Computed values

[r2SCAN+rVV10] Fm-3m Ir2P(100) on P63/mmc Ru(10-10): work of separation = 5.59 J/m², shortest distance across = 2.54 Å, contact potential = 0.498 eV
[r2SCAN+rVV10] hexagonal BaAg5(0001) with a hexagonal close-packed Lu(0001) overlayer: work of separation = 2.79 J/m², shortest distance across = 2.94 Å, contact potential = -0.288 eV
[r2SCAN+rVV10] InSe(0001) (P6_3/mmc) with an orthorhombic BaPdS2(010) overlayer: work of separation = 0.324 J/m², shortest distance across = 3.35 Å, interface dipole = -0.962 eV
[r2SCAN+rVV10] monoclinic Ga2O3(100) with an orthorhombic RuP2(101) overlayer: work of separation = 0.887 J/m², shortest distance across = 1.84 Å, interface dipole = 0.917 eV
[r2SCAN+rVV10] rhombohedral CaGa2As2(11-20) with a cubic CoAl(110) overlayer (remark: this method failed a lab check: work of separation): work of separation = 2.01 J/m²
[r2SCAN+rVV10] Ag(111) bonded to CoSi(110): work of separation = 2.07 J/m², work of adhesion (at most twice the metal's surface energy) = 2.07 J/m², contact angle = 48 degrees, spacing = 1.76 Å
[r2SCAN+rVV10] tetragonal Ca4As2O(001) with a cubic SiC2N4(100) overlayer: work of separation = 0.548 J/m², shortest distance across = 2.32 Å, interface dipole = 1.70 eV
[r2SCAN+rVV10] I4/mcm Ni2B(110) on P6/mmm NbB2(11-20), fit 3: work of separation = 4.68 J/m², shortest distance across = 1.97 Å, contact potential = -0.0141 eV
[r2SCAN+rVV10] rhombohedral KPrO2(0001) with a β-BiF3(100) overlayer: work of separation = 0.97 J/m², shortest distance across = 2.06 Å, interface dipole = 3.38 eV
[r2SCAN+rVV10] half-Heusler DyNiSb(100) with a monoclinic La2SiO5(010) overlayer: work of separation = 0.985 J/m², shortest distance across = 1.91 Å, interface dipole = -1.05 eV
[r2SCAN+rVV10] tetragonal AlGaAs2(100) [zincblende (110)] with a cubic GaAs(110) overlayer: work of separation = 1.86 J/m², shortest distance across = 2.45 Å, interface dipole = 0.0539 eV
[r2SCAN+rVV10] Fm-3m LiF(100) on Fm-3m CdF2(111): work of separation = 0.397 J/m², shortest distance across = 1.94 Å, interface dipole = -0.577 eV
[r2SCAN+rVV10] rhombohedral RbPrSe2(0001) with a hexagonal PbI2(0001) [4H polytype] overlayer: work of separation = 0.177 J/m², shortest distance across = 3.81 Å, interface dipole = 1.17 eV
[r2SCAN+rVV10] P63/mmc Hf(10-11) on I4/mmm NbGa3(101): work of separation = 3.68 J/m², shortest distance across = 2.64 Å, contact potential = -0.456 eV
[r2SCAN+rVV10] R32 Ni3S2(21-31) on C2 BaTi2O5(10-1), fit 2 (remark: this method failed a lab check: work of separation): work of separation = 0.849 J/m²
[r2SCAN+rVV10] rhombohedral Bi2Te3(0001) with a cubic Rb2Te(111) overlayer: work of separation = 0.20 J/m², shortest distance across = 3.57 Å
[r2SCAN+rVV10] I-42d MgGeAs2(001) on Pbam PbZrO3(001): work of separation = 1.10 J/m², shortest distance across = 1.99 Å, interface dipole = 1.25 eV
[r2SCAN+rVV10] orthorhombic SrHfO3(010) with a cubic BaO(100) overlayer: work of separation = 2.89 J/m², shortest distance across = 2.11 Å, interface dipole = -1.97 eV
[r2SCAN+rVV10] trigonal CaCd2As2(0001) with a cubic ScSe(100) overlayer (remark: this method failed a lab check: work of separation): work of separation = 0.73 J/m²
[r2SCAN+rVV10] Ca(111) bonded to HfC(001): work of separation = 1.63 J/m², work of adhesion (at most twice the metal's surface energy) = 1.12 J/m², contact angle = 0 degrees, spacing = 2.46 Å
[r2SCAN+rVV10] Sr(111) bonded to baddeleyite-type HfO2(111) (remark: this method failed its lab check): work of separation = 1.02 J/m², contact angle = 0 degrees
[r2SCAN+rVV10] Fm-3m LiBr(100) on R-3m NaLuS2(10-14): work of separation = 0.782 J/m², shortest distance across = 2.51 Å, interface dipole = 0.155 eV
[r2SCAN+rVV10] Ni(111) bonded to baddeleyite-type HfO2(−111) (remark: this method failed a lab check: a work of adhesion's change between two substrates): work of separation = 1.48 J/m², work of adhesion (at most twice the metal's surface energy) = 1.48 J/m², contact angle = 114 degrees
[r2SCAN+rVV10] tetragonal CuGaSe2(110) with a tetragonal Ga2AsP(112) [zincblende (110)] overlayer, lattice match 2: work of separation = 1.45 J/m², shortest distance across = 2.21 Å, interface dipole = -0.07 eV